First-principles data

Compound	Space group	Method	Mean distance from Si to its nearest neighbour [Å]
CsAgSiC	No. 40	r2SCAN	1.656